Formula & Space group & System & Method & Remark & Substitution energy [eV] \\
\hline
La2Pd2O5 & P42/m & In substituting for Pd, 1 in 8 & PET-OMat-S (machine-learned potential) & - & -0.7 \\
SnLa$_4$Sb$_2$ & I-42d & In dopant on a Sn site ($\mathrm{In_{Sn}}$), on 1 of 4 sublattice sites & DFT (LDA) & doubtful: it includes the strain energy of another functional's geometry & 0.9 \\
In$_2$NbTa$_2$S$_6$ & C2 & Cl dopant on a S site ($\mathrm{Cl_{S}}$), on 1 of 18 sublattice sites & DFT-PBEsol & - & 0.1 \\
BiCuBaSe$_3$ & P-1 & Co dopant on a Cu site ($\mathrm{Co_{Cu}}$), on 1 of 6 sublattice sites & DFT (r2SCAN) & - & 0.6 \\